At the revTPSS level, C15 ZrCo₂ in Fd3̄m shows a volume of the unit cell of 315.8 Å³ and a number of atoms in the cell of 24.

At the PET-OMat-S (machine-learned potential) level, Mn₂FeNi in Cmmm shows a unit cell volume (Z = 2) of 85.79 Å³.

According to r²SCAN, L21 Ru₂ZrSn has a unit cell volume (Z = 4) of 266.4 Å³ and a volume per atom of 16.65 Å³.

At the r2SCAN+rVV10 level, Ba(H₂S)(SH)₂ in Pmc2₁ shows a cell volume V of 301.3 Å³ and a number of atoms in the cell of 16.

According to LDA, Ni in Fm-3m has a unit cell volume (4 atoms) of 40.00 Å³.

According to r2SCAN+SOC, Ti₂TaNbC₄ in Pmmm has a volume of the unit cell of 85.52 Å³ and a number of formula units Z of 1.

At the PBEsol level, YLu₇C₃N in Cm shows a unit cell volume of 471.5 Å³, a number of atoms in the cell of 24 and a volume per atom of 19.65 Å³.

According to r²SCAN, Zn3Ti4N7 in R3 has a volume of the unit cell (hexagonal axes, Z = 3) of 504.0 Å³.

At the r2SCAN+U level, Ni2HfO5 in P21/c shows a unit cell volume of 339.5 Å³ and a number of atoms in the cell of 32.

At the r²SCAN level, LaRhSb2 in P4/nmm shows a cell volume V (Z = 2) of 202.8 Å³ and a volume per atom of 25.35 Å³.

According to PBE, SrCd₃O₄ in R3̄m has a cell volume (hexagonal axes, Z = 3) of 343.2 Å³ and a volume per atom of 14.30 Å³.

At the SOGGA11 level, InPtPd2 in P4/mmm shows a volume of the unit cell (Z = 1) of 65.73 Å³.

At the r2SCAN+rVV10 level, Cd₃S₂Te in I4/mmm shows a unit cell volume of 272.8 Å³ and a number of atoms in the cell of 12.

At the MACE-MPA-0 (machine-learned potential) level, Sc₂SnO in P6₃/mmc shows a unit cell volume of 137.2 Å³ and a number of formula units Z of 2.

According to rev-vdW-DF2, SiSe₂ in P3̄m1 has a unit-cell volume of 65.01 Å³ and a number of atoms in the cell of 3.

At the r²SCAN level, Be₂Ga₂Al₄O₁₁ in C2/c shows a unit cell volume of 674.9 Å³ and a number of atoms in the cell of 76.

According to r²SCAN, LuNbO₄ in Cmcm has a conventional cell volume of 373.2 Å³ and a number of atoms in the cell of 24.

According to PBEsol, Mg₈TiSi₃Se₁₆ in Pm has a unit cell volume of 650.8 Å³, a number of atoms in the cell of 28 and a volume per atom of 23.24 Å³.

At the r²SCAN level, rock salt MgSe shows a cell volume V (Z = 4) of 163.1 Å³ and a volume per atom of 20.39 Å³.

According to vdW-DF-C09, IrSi in P2₁3 has a cell volume of 107.2 Å³ and a number of atoms in the cell of 8.

At the r2SCANh level, Cu₁₆Zn₇SnSi₈S₃₂ in Cm shows a conventional cell volume (128 atoms) of 2336 Å³.

At the HSE06 level, CsO₃ in P2₁ shows a cell volume (Z = 2) of 166.9 Å³.

According to r²SCAN, LiTlTiF₆ in P312 has a unit cell volume (Z = 1) of 141.9 Å³.

According to MACE-MPA-0 (machine-learned potential), Li₅RuO₄ in C2/m has a unit cell volume (Z = 2) of 213.5 Å³ and a volume per atom of 10.68 Å³.

According to optB88-vdW, kagome Fe₃Sn₂ in R3̄m has a unit cell volume (hexagonal axes) of 485.4 Å³ and a number of atoms in the cell of 30.

According to PBE, Co₂InNi in Cmmm has a unit cell volume (Z = 2) of 107.7 Å³.

At the r2SCAN+rVV10 level, Sr₃H₃I₂Br in Cmme shows a cell volume V of 884.2 Å³ and a number of atoms in the cell of 36.

At the r²SCAN level, LaPdSb in P6₃mc shows a unit cell volume (Z = 2) of 153.1 Å³.

According to PBEsol, VN in P6₃/mmc has a cell volume (Z = 2) of 33.18 Å³.

According to r²SCAN, W3Mn3C in Fd-3m has a volume of the conventional unit cell of 1429 Å³, a number of atoms in the cell of 112 and a volume per atom of 12.76 Å³.

According to PET-OMat-S (machine-learned potential), Bi₂OTe₂ in Cmc2₁ has a unit cell volume of 600.4 Å³, a number of atoms in the cell of 20 and a volume per atom of 30.02 Å³.

At the PBEsol level, ThBiSb in I4/mmm shows a volume of the unit cell (12 atoms) of 358.9 Å³ and a volume per atom of 29.91 Å³.